Computed values

r2SCAN+U gives CaFeF4 in C2/c, No. 15 a phonon contribution to the entropy (T = 50 K) of 8.4 J/(mol K), a phonon contribution to the entropy (T = 100 K) of 36.6 J/(mol K), a phonon contribution to the entropy (T = 200 K) of 98.4 J/(mol K), a phonon contribution to the entropy (T = 298 K) of 147.0 J/(mol K), a phonon contribution to the entropy (T = 600 K) of 243.6 J/(mol K) and a phonon contribution to the entropy (T = 1000 K) of 318.6 J/(mol K).

r2SCAN meta-GGA predicts that Y(ClO4)3 in P63/m, No. 176 has a phonon contribution to the entropy (T = 50 K) of 37 J/(mol K), a phonon contribution to the entropy (T = 100 K) of 104 J/(mol K), a phonon contribution to the entropy (T = 200 K) of 218 J/(mol K), a phonon contribution to the entropy (T = 298 K) of 307 J/(mol K), a phonon contribution to the entropy (T = 600 K) of 515 J/(mol K) and a phonon contribution to the entropy (T = 1000 K) of 699 J/(mol K).

r2SCAN+rVV10 gives P-copper tungsten sulfide (Cu2WS4) a phonon contribution to the entropy (T = 50 K) of 26.6 J/(mol K), a phonon contribution to the entropy (T = 100 K) of 71.4 J/(mol K), a phonon contribution to the entropy (T = 200 K) of 150.5 J/(mol K), a phonon contribution to the entropy (T = 298 K) of 209.3 J/(mol K), a phonon contribution to the entropy (T = 600 K) of 323.4 J/(mol K) and a phonon contribution to the entropy (T = 1000 K) of 410.9 J/(mol K).

r2SCAN+rVV10 gives Ag3VSe3S in R3m, No. 160 a phonon contribution to the entropy (T = 50 K) of 66.4 J/(mol K), a phonon contribution to the entropy (T = 100 K) of 137.6 J/(mol K), a phonon contribution to the entropy (T = 200 K) of 244.8 J/(mol K), a phonon contribution to the entropy (T = 298 K) of 316.8 J/(mol K), a phonon contribution to the entropy (T = 600 K) of 451.2 J/(mol K) and a phonon contribution to the entropy (T = 1000 K) of 552.0 J/(mol K).

r2SCAN meta-GGA predicts that K3BiO3 in I-43m, No. 217 has a phonon contribution to the entropy (T = 50 K) of 30.8 J/(mol K), a phonon contribution to the entropy (T = 100 K) of 82.6 J/(mol K), a phonon contribution to the entropy (T = 200 K) of 165.9 J/(mol K), a phonon contribution to the entropy (T = 298 K) of 225.4 J/(mol K), a phonon contribution to the entropy (T = 600 K) of 339.5 J/(mol K) and a phonon contribution to the entropy (T = 1000 K) of 427.0 J/(mol K).

r2SCAN meta-GGA gives Y3ONSe2 in C2/m, No. 12 a phonon contribution to the entropy (T = 50 K) of 16.8 J/(mol K), a phonon contribution to the entropy (T = 100 K) of 60.2 J/(mol K), a phonon contribution to the entropy (T = 200 K) of 138.6 J/(mol K), a phonon contribution to the entropy (T = 298 K) of 196.0 J/(mol K), a phonon contribution to the entropy (T = 600 K) of 309.4 J/(mol K) and a phonon contribution to the entropy (T = 1000 K) of 396.2 J/(mol K).

r2SCAN+rVV10 predicts that CrB6H16 in P-1 has a phonon contribution to the entropy (T = 50 K) of 21 J/(mol K), a phonon contribution to the entropy (T = 100 K) of 60 J/(mol K), a phonon contribution to the entropy (T = 200 K) of 133 J/(mol K), a phonon contribution to the entropy (T = 298 K) of 200 J/(mol K), a phonon contribution to the entropy (T = 600 K) of 391 J/(mol K) and a phonon contribution to the entropy (T = 1000 K) of 596 J/(mol K).

r2SCAN meta-GGA gives rubidium barium phosphate (RbBaPO4) in Pnma, No. 62 a phonon contribution to the entropy (T = 50 K) of 20.3 J/(mol K), a phonon contribution to the entropy (T = 100 K) of 60.9 J/(mol K), a phonon contribution to the entropy (T = 200 K) of 125.3 J/(mol K), a phonon contribution to the entropy (T = 298 K) of 172.9 J/(mol K), a phonon contribution to the entropy (T = 600 K) of 273.7 J/(mol K) and a phonon contribution to the entropy (T = 1000 K) of 357.0 J/(mol K).

r2SCAN+rVV10 predicts that SrSn4Se8 in R-3m, No. 166 has a phonon contribution to the entropy (T = 50 K) of 91 J/(mol K), a phonon contribution to the entropy (T = 100 K) of 231 J/(mol K), a phonon contribution to the entropy (T = 200 K) of 426 J/(mol K), a phonon contribution to the entropy (T = 298 K) of 550 J/(mol K), a phonon contribution to the entropy (T = 600 K) of 774 J/(mol K) and a phonon contribution to the entropy (T = 1000 K) of 937 J/(mol K).

r2SCAN meta-GGA predicts that K3Cr11S18 in C2/m, No. 12 has a phonon contribution to the entropy (T = 50 K) of 51 J/(mol K), a phonon contribution to the entropy (T = 100 K) of 205 J/(mol K), a phonon contribution to the entropy (T = 200 K) of 547 J/(mol K), a phonon contribution to the entropy (T = 298 K) of 816 J/(mol K), a phonon contribution to the entropy (T = 600 K) of 1338 J/(mol K) and a phonon contribution to the entropy (T = 1000 K) of 1738 J/(mol K).

r2SCAN meta-GGA predicts that MnAl6 in Cmcm has a phonon contribution to the entropy (T = 50 K) of 7.7 J/(mol K), a phonon contribution to the entropy (T = 100 K) of 37.1 J/(mol K), a phonon contribution to the entropy (T = 200 K) of 109.2 J/(mol K), a phonon contribution to the entropy (T = 298 K) of 166.6 J/(mol K), a phonon contribution to the entropy (T = 600 K) of 280.7 J/(mol K) and a phonon contribution to the entropy (T = 1000 K) of 368.2 J/(mol K).

r2SCAN meta-GGA predicts that In6AsO12 in R-3, No. 148 has a phonon contribution to the entropy (T = 50 K) of 34 J/(mol K), a phonon contribution to the entropy (T = 100 K) of 114 J/(mol K), a phonon contribution to the entropy (T = 200 K) of 276 J/(mol K), a phonon contribution to the entropy (T = 298 K) of 412 J/(mol K), a phonon contribution to the entropy (T = 600 K) of 703 J/(mol K) and a phonon contribution to the entropy (T = 1000 K) of 935 J/(mol K).

r2SCAN meta-GGA gives KAlAs2O7 in P-1 a phonon contribution to the entropy (T = 50 K) of 16 J/(mol K), a phonon contribution to the entropy (T = 100 K) of 56 J/(mol K), a phonon contribution to the entropy (T = 200 K) of 138 J/(mol K), a phonon contribution to the entropy (T = 298 K) of 208 J/(mol K), a phonon contribution to the entropy (T = 600 K) of 364 J/(mol K) and a phonon contribution to the entropy (T = 1000 K) of 494 J/(mol K).

r2SCAN+U predicts that Ti2VO4 in Fdd2, No. 43 has a phonon contribution to the entropy (T = 50 K) of 2.8 J/(mol K), a phonon contribution to the entropy (T = 100 K) of 18.9 J/(mol K), a phonon contribution to the entropy (T = 200 K) of 68.6 J/(mol K), a phonon contribution to the entropy (T = 298 K) of 115.5 J/(mol K), a phonon contribution to the entropy (T = 600 K) of 221.2 J/(mol K) and a phonon contribution to the entropy (T = 1000 K) of 305.9 J/(mol K).

r2SCAN meta-GGA gives TiSn3O8 in Immm, No. 71 a phonon contribution to the entropy (T = 50 K) of 8 J/(mol K), a phonon contribution to the entropy (T = 100 K) of 43 J/(mol K), a phonon contribution to the entropy (T = 200 K) of 128 J/(mol K), a phonon contribution to the entropy (T = 298 K) of 208 J/(mol K), a phonon contribution to the entropy (T = 600 K) of 384 J/(mol K) and a phonon contribution to the entropy (T = 1000 K) of 529 J/(mol K).

r2SCAN meta-GGA predicts that stannite-type CFTSe (Cu2FeSnSe4) has a phonon contribution to the entropy (T = 50 K) of 44.0 J/(mol K), a phonon contribution to the entropy (T = 100 K) of 117.6 J/(mol K), a phonon contribution to the entropy (T = 200 K) of 230.4 J/(mol K), a phonon contribution to the entropy (T = 298 K) of 304.8 J/(mol K), a phonon contribution to the entropy (T = 600 K) of 440.8 J/(mol K) and a phonon contribution to the entropy (T = 1000 K) of 541.6 J/(mol K).

r2SCAN meta-GGA gives YZn3N3 in P63/mmc, No. 194 a phonon contribution to the entropy (T = 50 K) of 11.2 J/(mol K), a phonon contribution to the entropy (T = 100 K) of 44.1 J/(mol K), a phonon contribution to the entropy (T = 200 K) of 109.2 J/(mol K), a phonon contribution to the entropy (T = 298 K) of 161.7 J/(mol K), a phonon contribution to the entropy (T = 600 K) of 270.9 J/(mol K) and a phonon contribution to the entropy (T = 1000 K) of 357.0 J/(mol K).

r2SCAN+rVV10 predicts that vacancy-ordered double perovskite cesium hexabromostannate (Cs2SnBr6) has a phonon contribution to the entropy (T = 50 K) of 101.7 J/(mol K), a phonon contribution to the entropy (T = 100 K) of 214.2 J/(mol K), a phonon contribution to the entropy (T = 200 K) of 355.5 J/(mol K), a phonon contribution to the entropy (T = 298 K) of 441.9 J/(mol K), a phonon contribution to the entropy (T = 600 K) of 596.7 J/(mol K) and a phonon contribution to the entropy (T = 1000 K) of 711.0 J/(mol K).

r2SCAN+rVV10 predicts that Bi2SeS2 in R-3m, No. 166 has a phonon contribution to the entropy (T = 50 K) of 36.5 J/(mol K), a phonon contribution to the entropy (T = 100 K) of 87.5 J/(mol K), a phonon contribution to the entropy (T = 200 K) of 159.5 J/(mol K), a phonon contribution to the entropy (T = 298 K) of 206.5 J/(mol K), a phonon contribution to the entropy (T = 600 K) of 291.5 J/(mol K) and a phonon contribution to the entropy (T = 1000 K) of 355.0 J/(mol K).

r2SCAN meta-GGA gives Mn3Al9Si in P63/mmc a phonon contribution to the entropy (T = 50 K) of 8 J/(mol K), a phonon contribution to the entropy (T = 100 K) of 55 J/(mol K), a phonon contribution to the entropy (T = 200 K) of 183 J/(mol K), a phonon contribution to the entropy (T = 298 K) of 290 J/(mol K), a phonon contribution to the entropy (T = 600 K) of 500 J/(mol K) and a phonon contribution to the entropy (T = 1000 K) of 662 J/(mol K).

r2SCAN meta-GGA predicts that B2 ScMg has a phonon contribution to the entropy (T = 50 K) of 4.6 J/(mol K), a phonon contribution to the entropy (T = 100 K) of 18.4 J/(mol K), a phonon contribution to the entropy (T = 200 K) of 44.0 J/(mol K), a phonon contribution to the entropy (T = 298 K) of 61.8 J/(mol K), a phonon contribution to the entropy (T = 600 K) of 95.4 J/(mol K) and a phonon contribution to the entropy (T = 1000 K) of 120.6 J/(mol K).

r2SCAN meta-GGA gives Ba3P3N7 in P2/c a phonon contribution to the entropy (T = 50 K) of 23 J/(mol K), a phonon contribution to the entropy (T = 100 K) of 72 J/(mol K), a phonon contribution to the entropy (T = 200 K) of 161 J/(mol K), a phonon contribution to the entropy (T = 298 K) of 238 J/(mol K), a phonon contribution to the entropy (T = 600 K) of 415 J/(mol K) and a phonon contribution to the entropy (T = 1000 K) of 566 J/(mol K).

r2SCAN+U predicts that ZnNiAlO4 in C2/c, No. 15 has a phonon contribution to the entropy (T = 50 K) of 2.8 J/(mol K), a phonon contribution to the entropy (T = 100 K) of 16.8 J/(mol K), a phonon contribution to the entropy (T = 200 K) of 59.5 J/(mol K), a phonon contribution to the entropy (T = 298 K) of 102.2 J/(mol K), a phonon contribution to the entropy (T = 600 K) of 203.0 J/(mol K) and a phonon contribution to the entropy (T = 1000 K) of 287.0 J/(mol K).

r2SCAN meta-GGA gives cesium hexafluorozirconate (Cs2ZrF6) in P-3m1, No. 164 a phonon contribution to the entropy (T = 50 K) of 56.7 J/(mol K), a phonon contribution to the entropy (T = 100 K) of 134.1 J/(mol K), a phonon contribution to the entropy (T = 200 K) of 243.9 J/(mol K), a phonon contribution to the entropy (T = 298 K) of 319.5 J/(mol K), a phonon contribution to the entropy (T = 600 K) of 467.1 J/(mol K) and a phonon contribution to the entropy (T = 1000 K) of 579.6 J/(mol K).

r2SCAN meta-GGA predicts that cesium uranyl nitrate (CsUO2(NO3)3) in R-3c, No. 167 has a phonon contribution to the entropy (T = 50 K) of 82 J/(mol K), a phonon contribution to the entropy (T = 100 K) of 174 J/(mol K), a phonon contribution to the entropy (T = 200 K) of 310 J/(mol K), a phonon contribution to the entropy (T = 298 K) of 406 J/(mol K), a phonon contribution to the entropy (T = 600 K) of 614 J/(mol K) and a phonon contribution to the entropy (T = 1000 K) of 795 J/(mol K).

r2SCAN+rVV10 predicts that KInBr4 in Pnna has a phonon contribution to the entropy (T = 50 K) of 73.2 J/(mol K), a phonon contribution to the entropy (T = 100 K) of 146.4 J/(mol K), a phonon contribution to the entropy (T = 200 K) of 238.2 J/(mol K), a phonon contribution to the entropy (T = 298 K) of 295.8 J/(mol K), a phonon contribution to the entropy (T = 600 K) of 398.4 J/(mol K) and a phonon contribution to the entropy (T = 1000 K) of 474.6 J/(mol K).

r2SCAN+rVV10 gives Hg3AsSe4I in P63mc, No. 186 a phonon contribution to the entropy (T = 50 K) of 105.3 J/(mol K), a phonon contribution to the entropy (T = 100 K) of 207.9 J/(mol K), a phonon contribution to the entropy (T = 200 K) of 343.8 J/(mol K), a phonon contribution to the entropy (T = 298 K) of 428.4 J/(mol K), a phonon contribution to the entropy (T = 600 K) of 583.2 J/(mol K) and a phonon contribution to the entropy (T = 1000 K) of 696.6 J/(mol K).

r2SCAN meta-GGA predicts that ZrSn2 in Fddd, No. 70 has a phonon contribution to the entropy (T = 50 K) of 13.5 J/(mol K), a phonon contribution to the entropy (T = 100 K) of 43.2 J/(mol K), a phonon contribution to the entropy (T = 200 K) of 87.3 J/(mol K), a phonon contribution to the entropy (T = 298 K) of 115.5 J/(mol K), a phonon contribution to the entropy (T = 600 K) of 167.1 J/(mol K) and a phonon contribution to the entropy (T = 1000 K) of 204.9 J/(mol K).

r2SCAN meta-GGA predicts that strontium molybdate (SrMoO4) in Cmcm, No. 63 has a phonon contribution to the entropy (T = 50 K) of 15.6 J/(mol K), a phonon contribution to the entropy (T = 100 K) of 48.0 J/(mol K), a phonon contribution to the entropy (T = 200 K) of 104.4 J/(mol K), a phonon contribution to the entropy (T = 298 K) of 146.4 J/(mol K), a phonon contribution to the entropy (T = 600 K) of 235.2 J/(mol K) and a phonon contribution to the entropy (T = 1000 K) of 307.2 J/(mol K). Experiment gives SrMoO4 (tetragonal, I41/a) a standard entropy of 128.9 J/(mol K) (298 K).

r2SCAN meta-GGA gives NbMnGe in P-62m a phonon contribution to the entropy (T = 50 K) of 5.1 J/(mol K), a phonon contribution to the entropy (T = 100 K) of 24.0 J/(mol K), a phonon contribution to the entropy (T = 200 K) of 60.9 J/(mol K), a phonon contribution to the entropy (T = 298 K) of 87.6 J/(mol K), a phonon contribution to the entropy (T = 600 K) of 137.7 J/(mol K) and a phonon contribution to the entropy (T = 1000 K) of 175.5 J/(mol K).

r2SCAN meta-GGA predicts that Sr3Ta6Si4O26 in P-62m, No. 189 has a phonon contribution to the entropy (T = 50 K) of 78 J/(mol K), a phonon contribution to the entropy (T = 100 K) of 238 J/(mol K), a phonon contribution to the entropy (T = 200 K) of 546 J/(mol K), a phonon contribution to the entropy (T = 298 K) of 796 J/(mol K), a phonon contribution to the entropy (T = 600 K) of 1353 J/(mol K) and a phonon contribution to the entropy (T = 1000 K) of 1817 J/(mol K).

r2SCAN meta-GGA predicts that Nb5Ge3B in P63/mcm, No. 193 has a phonon contribution to the entropy (T = 50 K) of 12.6 J/(mol K), a phonon contribution to the entropy (T = 100 K) of 63.9 J/(mol K), a phonon contribution to the entropy (T = 200 K) of 166.5 J/(mol K), a phonon contribution to the entropy (T = 298 K) of 243.0 J/(mol K), a phonon contribution to the entropy (T = 600 K) of 389.7 J/(mol K) and a phonon contribution to the entropy (T = 1000 K) of 502.2 J/(mol K).